Computed values

[r2SCAN+rVV10] tetragonal ordered Mg0.5Zn0.5Te(210) surface [P-4m2, No. 115]: specific surface energy = 0.56 J/m²
[DFT-r2SCAN] monoclinic Na23Sb7S31(11-1) surface [C2, No. 5]: specific surface energy = 0.24 J/m²